Simulation summary

| Crystal | Functional | Remark | Result |
|---|---|---|---|
| I4/mcm Ta2Ni(101) on P-4m2 InGaAs2(100) [zincblende (110)] | r2SCAN+rVV10 | this method failed a lab check: work of separation | work of separation W_sep 3.04 J m⁻² |
| tetragonal TaP(103) on hexagonal Ti2AlC(0001) | r2SCAN+rVV10 | - | work of separation W_sep 4.34 J m⁻²; shortest interatomic distance across the interface 2.32 Å; work function of TaP minus that of Ti2AlC 0.16 eV |
| cubic TaN(100) on cubic KBr(100) | r2SCAN+rVV10 | this method failed a lab check: work of separation | work of separation W_sep 0.392 J m⁻² |
| TaSi2(11−21)/Pb(001) interface | r2SCAN+rVV10 | - | work of separation W_sep 1.40 J m⁻²; work of adhesion (capped at twice the metal surface energy) 0.93 J m⁻²; contact angle 0 deg; interfacial distance 2.33 Å |
| Im-3m W(100) on Fm-3m CaO(100) | r2SCAN+rVV10 | this method failed a lab check: work of separation | work of separation W_sep 1.30 J m⁻² |
| TiO2(100) (P4_2/mnm) on hexagonal MgTe(10-10) | r2SCAN+rVV10 | - | work of separation W_sep 0.49 J m⁻²; shortest interatomic distance across the interface 1.99 Å; interface dipole potential step ΔV -0.31 eV |
| hexagonal ScB2(10-11) on orthorhombic Ag3Sn(001) | r2SCAN+rVV10 | - | work of separation W_sep 1.89 J m⁻²; shortest interatomic distance across the interface 2.30 Å; work function of ScB2 minus that of Ag3Sn -0.54 eV |
| SiO2(001) (I-42d) on rhombohedral CaMgC2O6(10-14), lattice match 2 | r2SCAN+rVV10 | - | work of separation W_sep 1.23 J m⁻²; shortest interatomic distance across the interface 1.67 Å; interface dipole potential step ΔV 3.51 eV |
| hexagonal Mo2GaC(0001) on cubic ZrB12(111) | r2SCAN+rVV10 | - | work of separation W_sep 6.86 J m⁻²; shortest interatomic distance across the interface 2.36 Å; work function of Mo2GaC minus that of ZrB12 -1.31 eV |
| baddeleyite-structured HfO2(001)/Re(0001) interface | r2SCAN+rVV10 | this method failed a lab check: a work of adhesion's change between two substrates | work of separation W_sep 1.82 J m⁻²; work of adhesion (capped at twice the metal surface energy) 1.82 J m⁻²; contact angle 116 deg |
| bcc Li(110) on cubic BaNbO3(110) | r2SCAN+rVV10 | - | work of separation W_sep 1.37 J m⁻²; shortest interatomic distance across the interface 1.81 Å; work function of Li minus that of BaNbO3 0.177 eV |
| ZrSi2-type HfGe2(010) on trigonal TiTe2(0001) | r2SCAN+rVV10 | - | work of separation W_sep 1.24 J m⁻²; shortest interatomic distance across the interface 2.74 Å; work function of HfGe2 minus that of TiTe2 -1.24 eV |
| rhombohedral CaCN2(01-12) on monoclinic Cu2SnS3(010) | r2SCAN+rVV10 | - | work of separation W_sep 0.887 J m⁻²; shortest interatomic distance across the interface 2.28 Å; interface dipole potential step ΔV -2.32 eV |
| fcc Al(111) on trigonal MgBe2N2(0001), lattice match 4 | r2SCAN+rVV10 | this method failed a lab check: work of separation | work of separation W_sep 0.827 J m⁻² |
| tetragonal NdOBr(001) on cubic CaS(100) | r2SCAN+rVV10 | - | work of separation W_sep 0.475 J m⁻²; shortest interatomic distance across the interface 3.01 Å; interface dipole potential step ΔV 0.187 eV |
| Fm-3m KBr(100) on I4/mmm BaO2(110), fit 2 | r2SCAN+rVV10 | - | work of separation W_sep 0.280 J m⁻²; shortest interatomic distance across the interface 2.83 Å; interface dipole potential step ΔV 0.565 eV |
| hexagonal Ru(0001) on cubic KBr(100) | r2SCAN+rVV10 | this method failed a lab check: work of separation | work of separation W_sep 0.513 J m⁻² |
| orthorhombic Hf3AlN(010) on orthorhombic YSi(111) | r2SCAN+rVV10 | - | work of separation W_sep 3.09 J m⁻²; shortest interatomic distance across the interface 2.62 Å; work function of Hf3AlN minus that of YSi 0.457 eV |
| cubic SrF2(110) on palmierite-type Ba3V2O8(01-12) | r2SCAN+rVV10 | - | work of separation W_sep 0.912 J m⁻²; shortest interatomic distance across the interface 2.38 Å; interface dipole potential step ΔV -0.514 eV |
| fcc Pt(111) on orthorhombic V3B4(112) | r2SCAN+rVV10 | - | work of separation W_sep 4.44 J m⁻²; shortest interatomic distance across the interface 2.06 Å; work function of Pt minus that of V3B4 1.10 eV |
| Cmcm SrSn(001) on Ia-3 La2O3(110) | r2SCAN+rVV10 | this method failed a lab check: work of separation | work of separation W_sep 0.79 J m⁻² |
| fcc Pt(111) on tetragonal TiAl(101) | r2SCAN+rVV10 | - | work of separation W_sep 5.95 J m⁻²; shortest interatomic distance across the interface 2.58 Å; work function of Pt minus that of TiAl 1.40 eV |
| cubic AuZn(110) on rock-salt NdS(100) | r2SCAN+rVV10 | - | work of separation W_sep 1.46 J m⁻²; shortest interatomic distance across the interface 3.00 Å; work function of AuZn minus that of NdS 2.64 eV |
| rhombohedral SbI3(01-12) on tetragonal CuInSe2(101) | r2SCAN+rVV10 | - | work of separation W_sep 0.26 J m⁻²; shortest interatomic distance across the interface 2.64 Å; interface dipole potential step ΔV -0.19 eV |
| Fm-3m NaCl(100) on Pa-3 FeS2(100) | r2SCAN+rVV10 | - | work of separation W_sep 0.509 J m⁻²; shortest interatomic distance across the interface 2.85 Å; interface dipole potential step ΔV -0.687 eV |
| Ti2N(110)/Cu(001) interface | r2SCAN+rVV10 | - | work of separation W_sep 3.25 J m⁻²; work of adhesion (capped at twice the metal surface energy) 3.25 J m⁻²; contact angle 52.5 deg; interfacial distance 1.09 Å |
| cubic AlAs(110) on orthorhombic Ca3VN3(001) | r2SCAN+rVV10 | - | work of separation W_sep 1.39 J m⁻²; shortest interatomic distance across the interface 1.85 Å; interface dipole potential step ΔV 1.78 eV |
| cubic KBr(100) on cubic KHgF3(100) | r2SCAN+rVV10 | - | work of separation W_sep 0.918 J m⁻²; shortest interatomic distance across the interface 2.65 Å; interface dipole potential step ΔV 0.0904 eV |
| NbO(110)/Co(0001) interface | r2SCAN+rVV10 | this method failed its lab check | work of separation W_sep 3.14 J m⁻²; work of adhesion (capped at twice the metal surface energy) 3.14 J m⁻²; contact angle 77 deg |
| P-3m1 NiTe2(0001) on P63/mmc Er(10-11) | r2SCAN+rVV10 | - | work of separation W_sep 2.60 J m⁻²; shortest interatomic distance across the interface 2.89 Å; work function of NiTe2 minus that of Er 1.37 eV |
| zircon-type TaBO4(110) on monoclinic Al2O3(100) | r2SCAN+rVV10 | - | work of separation W_sep 0.753 J m⁻²; shortest interatomic distance across the interface 1.87 Å; interface dipole potential step ΔV 0.255 eV |
| tetragonal HgCdTe2(001) [zincblende (100)] on tetragonal Sr4As2O(001) | r2SCAN+rVV10 | - | work of separation W_sep 0.707 J m⁻²; shortest interatomic distance across the interface 2.63 Å; interface dipole potential step ΔV 1.52 eV |